Simulation summary

Q: What does DFT-r2SCAN give for the (101) surface of Cu2MgTe2 in Fdd2?
A: The surface energy σ is 0.2 J/m^2.

Q: What does DFT-r2SCAN give for BaSrGe4 in Immm?
A: The per-atom electron population of the occupied Ba(5p) states is 6.0, the Ba 5p-band center vs. E$_F$ (occupied states) is -13.71 eV, the per-atom electron population of the occupied Ge(4s) states is 1.5, the Ge 4s-band center vs. E$_F$ (occupied states) is -8.45 eV, the per-atom electron population of the occupied Ge(4p) states is 3.1 and the Ge 4p-band center vs. E$_F$ (occupied states) is -2.88 eV.

Q: What does HSE06 + SOC give for W3MoSe6S2 in P3m1?
A: The intrinsic carrier concentration n$_i$ at T = 600 K is 2.6e+16 per cm³ and the intrinsic carrier concentration n$_i$ at T = 900 K is 5.6e+17 per cm³.

Q: What does DFT-PBEsol give for trigonal Al$_3$InAs$_4$ in P3m1?
A: The average volume per atom is 24 Å3/atom.

Task: estimate the vdW-DF-cx result for PdZn in Pmmn.
Answer: average DOS within approximately ±0.2 eV of the Fermi level 0.322 states/eV per atom and Fermi velocity averaged over the Fermi surface 8.435 10⁵ m/s

Task: estimate the DFT-r2SCAN result for trigonal MgSr$_2$H$_6$ in P-3m1.
Answer: average Sr Bader charge 1.49 e, average Mg Bader charge 1.65 e and average H Bader charge -0.77 e

Task: estimate the r2SCAN+U result for orthorhombic Pt$_2$PdNiO$_6$ in Cmmm.
Answer: C44 24.9 GPa, C55 66.3 GPa and C66 78.0 GPa

Q: What does DFT-r2SCAN give for Ca2BiTaO6 in Cmc21 (at 300 K)?
A: The cubic anharmonic force as a percentage of the harmonic force at classical thermal displacements is 16, the 4ph percentage of the scattering rate of heat-carrying modes is 21 and the percentage contribution of tunneling to thermal conductivity is 38.

Q: What does DFT-r2SCAN give for tetragonal CuMn$_3$Po$_4$ in P-42m?
A: The average volume per atom is 30 Å3/atom.

Q: What does DFT-r2SCAN give for monoclinic Y$_6$C$_2$NSe$_3$ in C2/m?
A: The resistivity–mean free path product along the worst axis is 38.4 ×10⁻¹⁶ Ω m².

Task: estimate the DFT-r2SCAN result for tetragonal In$_6$Co$_4$Mg in I-42m.
Answer: EFG tensor eigenvalue V$_{zz}$ for Mg 0.55 ×10²¹ V/m², electric field gradient asymmetry η at the magnesium nucleus 0.46, modulus of the magnesium nuclear quadrupole coupling e²Qq/h 2.66 MHz, max. NQR freq. (Mg) 0.768 MHz, EFG tensor eigenvalue V$_{zz}$ for Co 1.43 ×10²¹ V/m² and electric field gradient asymmetry η at the cobalt nucleus 0.94

Q: What does r2SCAN + SOC give for hole transport in monoclinic VSr$_2$N$_3$ in C2/c?
A: The Seebeck coefficient S at T = 600 K and doping concentration 1e+18 cm⁻³ is 710 uV/K, the Seebeck coefficient S at T = 600 K and doping concentration 1e+19 cm⁻³ is 512 uV/K, the Seebeck coefficient S at T = 600 K and doping concentration 1e+20 cm⁻³ is 315 uV/K and the Seebeck coefficient S at T = 600 K and doping concentration 1e+21 cm⁻³ is 131 uV/K.

Q: What does DFT-r2SCAN give for hexagonal GaZn$_5$ in P-62m?
A: The imaginary part of the dielectric constant due to interband transitions at 3 eV is 14 and the imaginary part of the dielectric constant due to interband transitions at 5 eV is 1.8.

Task: estimate the DFT-r2SCAN result for the monoclinic Ta$_2$CaO$_6$(0 0 1) surface in C2/m (terminated by a half layer of Ca over O, from the bulk band edges).
Answer: E$_{vac}$ − E$_{VBM}$ 5.4 eV

Q: What does DFT-r2SCAN give for trigonal Sc$_3$N$_2$S in P-3m1?
A: The T$_{lum}$ (film thickness 10 nm) is 82 %, the hyperbolic window width is 0.63 eV and the mean imaginary part of the interband dielectric function from 800 to 2500 nm is 9.0.

Task: estimate the r2SCAN with HSE06 band edges result for fluorine-site sulfur in monoclinic ZrF$_4$ in P2$_1$/c (site 4e at 0.14 0.66 0.52) (remark: further charges may be stable).
Answer: zero-phonon line for hole capture in charge state -1 5.12 eV, reorganization energy for hole capture by the q = -1 defect 1.34 eV, mean phonon energy ħω for hole capture at q = -1 53 meV, HR factor S, lower limit (h⁺ capture, charge state -1) 25.4, classical NMP hole-capture barrier (initial charge state -1) 2.67 eV and PL peak position for radiative hole capture by the -1 charge state 3.78 eV

Task: estimate the DFT-r2SCAN result for cubic AlAgLaCa in F-43m.
Answer: per-atom electron population of the occupied La(5d) states 2.5, La 5d-band center vs. E$_F$ (occupied states) -1.68 eV, per-atom electron population of the occupied La(4f) states 0.1, La 4f-band center vs. E$_F$ (occupied states) -1.14 eV, per-atom electron population of the occupied Ag(4d) states 9.8 and Ag 4d-band center vs. E$_F$ (occupied states) -4.76 eV

Q: What does DFT-r2SCAN give for orthorhombic AlInAsSb in Pmm2 (+2.4% uniaxial strain along [010], other dimensions held) (remark: without LO-TO splitting)?
A: The highest phonon wavenumber at q = 0 (without LO–TO splitting) is 331 cm⁻¹.

Q: What does DFT-r2SCAN give for monoclinic Au$_3$Pd$_6$Te in P2$_1$/m?
A: The g(E$_F$) is 0.40 per eV per atom.

Task: estimate the DFT-r2SCAN result for tetragonal Ir$_2$ZrSi$_2$ in I4/mmm.
Answer: resistivity–mean free path product along the worst axis 17.1 ×10⁻¹⁶ Ω m²

Task: estimate the r2SCAN with HSE06 band edges result for interstitial oxygen in barite (BaSO$_4$).
Answer: double donor level (2+/+) below E$_c$ 7.80 eV, donor level (+/0) above E$_v$ 1.40 eV, donor level (+/0) below E$_c$ 6.72 eV, acceptor level (0/−) above E$_v$ 3.13 eV and acceptor level (0/−) below E$_c$ 4.99 eV

Q: What does r2SCAN+rVV10 give for trigonal Ca$_2$SrSb$_2$ in P-3m1 (at 300 K)?
A: The frequency at which the normalised accumulated lattice thermal conductivity for 100 nm crystallites reaches 50% is 57 cm⁻¹ and the frequency at which the normalised accumulated lattice thermal conductivity for 100 nm crystallites reaches 90% is 89 cm⁻¹.

Q: What does DFT-r2SCAN give for hexagonal Mo$_3$InSe$_3$ in P6$_3$/m?
A: The In 5s contribution to N(E$_F$) in states per eV per In atom is 0.00, the In 5p contribution to N(E$_F$) in states per eV per In atom is 0.007, the Mo 4d contribution to N(E$_F$) in states per eV per Mo atom is 0.032 and the Se 4p contribution to N(E$_F$) in states per eV per Se atom is 0.004.

Task: estimate the MACE-MPA-0 (machine-learned potential) result for potassium barium tin iodide (K2BaSnI6) in R3, rhombohedral (-1.6% uniaxial strain along [11-20]).
Answer: energy difference ΔE with respect to the unstrained lattice 0.408 meV/atom and uniaxial stress (tension positive) -0.157 GPa